DFT results

crystal & space group & system & method & remark & result & experiment \\
\hline
AgRh$_2$Se$_4$ & Fd$\bar{3}$m, No. 227 & - & DFT (r2SCAN) & - & cell volume per atom 21 Å^3/atom & - \\
tetragonal V$_2$O(PO$_4$) & - & (112) surface plane & DFT (r2SCAN) & - & surface energy 1.4 J/m^2 & - \\
FrIn$_3$Cl$_8$ & P$\bar{3}$m1, No. 164 & - & r2SCAN+rVV10 & - & energy above the ground-state hull 123 meV/atom; volumetric mass density 2.81 g/cm3; ΔH$_f$ (incl. SOC) -1.440 eV per atom & - \\
GaAl$_2$N$_3$ & Cm, No. 8 & Al-site Si, 2a site at (0.67, 0, 0.33) & r2SCAN with HSE06 band edges & - & (0/1+) CTL above the VBM 4.63 eV; (0/1+) CTL below the CBM 0.05 eV & - \\
InAl5As3Sb3 & P3m1 & -1.5% biaxial strain in the (11-20) plane & DFT (PBEsol) & - & cell volume per atom 26 Å^3/atom & - \\
IrCuAl$_2$ & Cmme, No. 67 & neutral Al on the Ir site, simulation box of 32 atoms & HSEsol+SOC & - & mean density of states in a window of roughly ±0.4 eV centred on E$_F$ 0.179 states/eV per atom & - \\
BiTa$_7$O$_{19}$ & P$\bar{6}$c2, No. 188 & - & DFT (r2SCAN) & signs depend on the cell's orientation & piezo constant e22 -0.62 C m⁻² & - \\
K$_4$ZrTe$_4$ & P4$_2$/nmc, No. 137 & - & r2SCAN+rVV10 & - & heat of formation -1.2 eV per atom & - \\
Gd2Ge2O7 & P1 & - & r2SCAN and HSE06 & - & high-frequency dielectric constant 3.52; ε$_{ion}$ 11.7; refractive index n 1.88; birefringence Δn 0.033; reflectivity below the band gap 0.093; electronic polarizability 15.7 Å³ per formula unit & Gd2Ge2O7 (phase not stated): refractive index 1.922 \\
C$_6$H$_2$O$_2$F$_4$ & P2$_1$/c, No. 14 & - & hybrid DFT (HSE06) & - & calculated smallest direct gap 4.34 eV; calculated E$_g$ (with SOC) 4.27 eV & - \\
C$_{10}$H$_{10}$Br$_4$I$_2$N$_2$O$_2$U & P$\bar{1}$, No. 2 & - & r2SCAN+rVV10 & - & average volume of bromine atoms by Bader partitioning 40.8 Å3 & - \\
YCuW2O8 & P-1, no. 2 & fluorine dopant on an oxygen site (F(O)), most favourable growth environment for this defect, position 2i, (x, y, z) = (0.49, 0.27, 0.07) & r2SCAN with HSE06 band edges & - & formation energy with the Fermi level at midgap 1.52 eV & - \\